DFT results

[r²SCAN] Ta3Mg [P4/mmm]: unit cell volume = 74.21 Å³, number of atoms in the cell = 4, volume per atom = 18.55 Å³
[SevenNet-0 (machine-learned potential)] monoclinic BaSnOsO6 [C2]: unit cell volume (18 atoms) = 293.1 Å³
[r2SCAN+D4] hexagonal GST-147 [P-3m1]: unit cell volume (12 atoms) = 382.8 Å³
[GFN1-xTB (tight binding)] trigonal TiMo2S8 [P-3m1]: unit cell volume = 247.7 Å³, number of formula units Z = 1
[r²SCAN] tetragonal CaCoAs [P4/nmm]: unit cell volume = 113.7 Å³, number of formula units Z = 2
[SevenNet-l3i5 (machine-learned potential)] hexagonal CsBa2PBr2 [P-6m2]: unit cell volume = 249.0 Å³, number of atoms in the cell = 6, volume per atom = 41.49 Å³
[r2SCAN+rVV10] monoclinic GdSbBr6 [C2]: unit cell volume (Z = 2) = 551.2 Å³
[r²SCAN] monoclinic ZrTa3H4 [P2/m]: unit cell volume = 85.84 Å³, number of atoms in the cell = 8
[GGA-PBE] monoclinic LuZrPtAu3 [Cm]: unit cell volume = 231.5 Å³, number of atoms in the cell = 12
[r²SCAN] hexagonal Ge3MoN4 [P6_3]: unit cell volume (Z = 2) = 305.0 Å³, volume per atom = 19.06 Å³
[HSE03] Sr2Ni4Si3Ge [Amm2]: unit cell volume = 339.7 Å³, number of formula units Z = 2, volume per atom = 16.98 Å³
[MS-B86bl] tetragonal PbHgSe2 [P4/mmm]: unit cell volume = 106.6 Å³, number of formula units Z = 1, volume per atom = 26.65 Å³